First-principles data

Compound & Space group & Theory & Result \\
\hline
KNaLiAu3P2 & R3m & vdW-DF-cx & unit-cell volume (hexagonal axes) 524.0 Å³; number of formula units Z 3; volume per atom 21.83 Å³ \\
WMo3Se8 & Pmm2 & rev-vdW-DF2 & unit cell volume 246.3 Å³; number of formula units Z 1 \\
Y2TiN3 & P-3m1 & r2SCAN & conventional cell volume 76.02 Å³; number of atoms in the cell 6; volume per atom 12.67 Å³ \\
Rb3PaTe4 & Cmmm & r2SCAN+rVV10 & volume of the conventional unit cell (Z = 2) 670.9 Å³ \\
Al5Ga3C2O8 & P1 & MACE-MPA-0 (machine-learned potential) & unit cell volume 235.9 Å³; number of formula units Z 1 \\
CuAsS & P-3m1 & r2SCAN & cell volume V 115.3 Å³; number of atoms in the cell 6; volume per atom 19.22 Å³ \\
Co3AuSn6 & R-3m & PET-OMat-S (machine-learned potential) & unit cell volume (hexagonal axes, 30 atoms) 597.2 Å³ \\
manganite (HMnO2) & - & MACE-MPA-0 (machine-learned potential) & conventional cell volume 143.2 Å³; number of atoms in the cell 16; volume per atom 8.948 Å³ \\